{"formula": "YZr5Al3", "sg": "P63/mcm", "xc": "DFT-r2SCAN", "minimum zirconium–aluminum bond distance d_min [Å]": 2.79, "nearest-neighbour spacing d(Y–Y) [Å]": 3.01, "nearest-neighbour spacing d(Zr–Zr) [Å]": 3.01}
{"formula": "monoclinic SrCa₂PbCl₈", "sg": "P2/m", "xc": "r²SCAN+rVV10", "minimum calcium–chlorine bond distance d_min [Å]": 2.72, "minimum strontium–chlorine bond distance d_min [Å]": 2.86, "minimum lead–chlorine bond distance d_min [Å]": 2.87}
{"formula": "orthorhombic Sm₂SnS₅", "sg": "Pbam", "xc": "DFT-r2SCAN", "minimum tin–sulfur bond distance d_min [Å]": 2.57, "minimum samarium–sulfur bond distance d_min [Å]": 2.78}
{"formula": "monoclinic Fr₂CO₃·3H₂O", "sg": "P2/c", "xc": "DFT-r2SCAN", "minimum hydrogen–oxygen bond distance d_min [Å]": 0.98, "minimum carbon–oxygen bond distance d_min [Å]": 1.27, "minimum francium–oxygen bond distance d_min [Å]": 3.11}
{"formula": "monoclinic SrSe₃", "sg": "P2₁", "xc": "r²SCAN+rVV10", "nearest-neighbour spacing d(Se–Se) [Å]": 2.42, "minimum strontium–selenium bond distance d_min [Å]": 3.01}
{"formula": "tetragonal BaCuZnSn₂", "sg": "I4̄m2", "xc": "DFT-r2SCAN", "minimum copper–tin bond distance d_min [Å]": 2.70, "minimum zinc–tin bond distance d_min [Å]": 2.70, "minimum barium–tin bond distance d_min [Å]": 3.62}
{"formula": "monoclinic CoIrBi₆", "sg": "C2/m", "xc": "r²SCAN+rVV10", "minimum cobalt–bismuth bond distance d_min [Å]": 2.61, "minimum iridium–bismuth bond distance d_min [Å]": 2.69}
{"formula": "tetragonal SmGdV₂O₈", "sg": "I4̄m2", "xc": "DFT-r2SCAN", "minimum vanadium–oxygen bond distance d_min [Å]": 1.71, "minimum gadolinium–oxygen bond distance d_min [Å]": 2.36, "minimum samarium–oxygen bond distance d_min [Å]": 2.36}
{"formula": "tetragonal Hf₂Pt₉Zn", "sg": "P4/mmm", "xc": "DFT-r2SCAN", "nearest-neighbour spacing d(Pt–Pt) [Å]": 2.77, "minimum platinum–zinc bond distance d_min [Å]": 2.77, "minimum hafnium–platinum bond distance d_min [Å]": 2.78}
{"formula": "rhombohedral Li₁₆Ta₂ON₈", "sg": "R3̄", "xc": "DFT-r2SCAN", "minimum tantalum–nitrogen bond distance d_min [Å]": 1.95, "minimum lithium–oxygen bond distance d_min [Å]": 1.96, "minimum lithium–nitrogen bond distance d_min [Å]": 2.01}
{"formula": "tetragonal TiMnAl₆", "sg": "P4/mmm", "xc": "DFT-r2SCAN", "nearest-neighbour spacing d(Al–Al) [Å]": 2.70, "minimum manganese–aluminum bond distance d_min [Å]": 2.70, "minimum titanium–aluminum bond distance d_min [Å]": 2.70}
{"formula": "La6SbAs5", "sg": "C2/m", "xc": "r²SCAN+rVV10", "minimum lanthanum–arsenic bond distance d_min [Å]": 3.04, "minimum lanthanum–antimony bond distance d_min [Å]": 3.19}
{"formula": "triclinic C₃H₄N₈O₄", "sg": "P1̄", "xc": "r²SCAN+rVV10", "minimum hydrogen–nitrogen bond distance d_min [Å]": 1.02, "minimum oxygen–nitrogen bond distance d_min [Å]": 1.21, "minimum carbon–nitrogen bond distance d_min [Å]": 1.31, "nearest-neighbour spacing d(N–N) [Å]": 1.32, "nearest-neighbour spacing d(C–C) [Å]": 1.48}
{"formula": "Cs2CeBr5", "sg": "Pnma", "xc": "r²SCAN+U", "minimum cerium–bromine bond distance d_min [Å]": 2.93, "minimum cesium–bromine bond distance d_min [Å]": 3.59}
{"formula": "orthorhombic K₂AgMnBr₅", "sg": "Cmc2₁", "xc": "r²SCAN+U+rVV10", "minimum manganese–bromine bond distance d_min [Å]": 2.60, "minimum silver–bromine bond distance d_min [Å]": 2.64, "minimum potassium–bromine bond distance d_min [Å]": 3.18}
{"formula": "orthorhombic ordered K₀.₅Li₀.₅SbS₂", "sg": "Cmcm", "xc": "DFT-r2SCAN", "minimum lithium–sulfur bond distance d_min [Å]": 2.33, "minimum antimony–sulfur bond distance d_min [Å]": 2.73, "minimum potassium–sulfur bond distance d_min [Å]": 3.14}
{"formula": "triclinic LiNp₄O₁₂", "sg": "P1̄", "xc": "r²SCAN+U", "minimum neptunium–oxygen bond distance d_min [Å]": 1.86, "minimum lithium–oxygen bond distance d_min [Å]": 2.10}
{"formula": "NaMnBr5", "sg": "P-1", "xc": "r²SCAN+U+rVV10", "minimum manganese–bromine bond distance d_min [Å]": 2.43, "minimum sodium–bromine bond distance d_min [Å]": 2.93}
{"formula": "monoclinic Ti₂V₂Mo₃", "sg": "C2/m", "xc": "DFT-r2SCAN", "nearest-neighbour spacing d(V–V) [Å]": 2.60, "minimum vanadium–molybdenum bond distance d_min [Å]": 2.64, "nearest-neighbour spacing d(Mo–Mo) [Å]": 2.68, "minimum titanium–molybdenum bond distance d_min [Å]": 2.74}
{"formula": "ZrTi2Fe9", "sg": "R-3m", "xc": "DFT-r2SCAN", "nearest-neighbour spacing d(Fe–Fe) [Å]": 2.39, "minimum titanium–iron bond distance d_min [Å]": 2.80, "minimum zirconium–iron bond distance d_min [Å]": 2.81}
{"formula": "monoclinic Ba₄CuRe₂O₁₂", "sg": "C2/m", "xc": "r²SCAN+U", "minimum rhenium–oxygen bond distance d_min [Å]": 1.81, "minimum copper–oxygen bond distance d_min [Å]": 2.02, "minimum barium–oxygen bond distance d_min [Å]": 2.71}
{"formula": "triclinic V₂Pd₃Au₂", "sg": "P1̄", "xc": "DFT-r2SCAN", "nearest-neighbour spacing d(V–V) [Å]": 2.64, "minimum vanadium–palladium bond distance d_min [Å]": 2.69, "nearest-neighbour spacing d(Pd–Pd) [Å]": 2.71, "minimum palladium–gold bond distance d_min [Å]": 2.77}
{"formula": "monoclinic La₄As₃Se", "sg": "P2/c", "xc": "r²SCAN+rVV10", "minimum lanthanum–arsenic bond distance d_min [Å]": 3.03, "minimum lanthanum–selenium bond distance d_min [Å]": 3.11}
{"formula": "C14H12O2", "sg": "P-1", "xc": "r²SCAN+rVV10", "minimum carbon–hydrogen bond distance d_min [Å]": 1.08, "minimum carbon–oxygen bond distance d_min [Å]": 1.21, "nearest-neighbour spacing d(C–C) [Å]": 1.38}
{"formula": "tetragonal BaBe₂N₂", "sg": "I4/mcm", "xc": "DFT-r2SCAN", "minimum beryllium–nitrogen bond distance d_min [Å]": 1.64, "minimum barium–nitrogen bond distance d_min [Å]": 2.98}
{"formula": "rhombohedral Ba₂PtGa", "sg": "R3m", "xc": "r²SCAN+rVV10", "minimum platinum–gallium bond distance d_min [Å]": 2.59, "minimum barium–gallium bond distance d_min [Å]": 3.34, "minimum barium–platinum bond distance d_min [Å]": 3.34}
{"formula": "trigonal Y₃Se₂S", "sg": "P3̄m1", "xc": "DFT-r2SCAN", "minimum yttrium–sulfur bond distance d_min [Å]": 2.76, "minimum yttrium–selenium bond distance d_min [Å]": 2.87}
{"formula": "triclinic C₁₀H₁₆Cl₂N₄O₈", "sg": "P1̄", "xc": "r²SCAN+rVV10", "minimum hydrogen–nitrogen bond distance d_min [Å]": 1.02, "minimum carbon–hydrogen bond distance d_min [Å]": 1.08, "minimum carbon–nitrogen bond distance d_min [Å]": 1.33, "minimum oxygen–chlorine bond distance d_min [Å]": 1.45}
{"formula": "Zr7As4", "sg": "C2/m", "xc": "DFT-r2SCAN", "minimum zirconium–arsenic bond distance d_min [Å]": 2.67}
{"formula": "tetragonal Ni₅AlSb", "sg": "P4/mmm", "xc": "DFT-r2SCAN", "minimum nickel–aluminum bond distance d_min [Å]": 2.47, "nearest-neighbour spacing d(Ni–Ni) [Å]": 2.47, "minimum nickel–antimony bond distance d_min [Å]": 2.53}
{"formula": "rhombohedral Mg₄Ni₃Rh", "sg": "R3̄m", "xc": "DFT-r2SCAN", "minimum magnesium–nickel bond distance d_min [Å]": 2.59, "minimum magnesium–rhodium bond distance d_min [Å]": 2.63}
{"formula": "tetragonal SrNiRhSi₂", "sg": "I4̄m2", "xc": "DFT-r2SCAN", "minimum nickel–silicon bond distance d_min [Å]": 2.36, "minimum rhodium–silicon bond distance d_min [Å]": 2.36, "minimum strontium–silicon bond distance d_min [Å]": 3.22}